Calculated properties

Task: estimate the HSE12s result for Al2FePt [P4/mmm, no. 123].
Answer: lowest zone-center optical phonon frequency (negative if imaginary) 145.3 cm^-1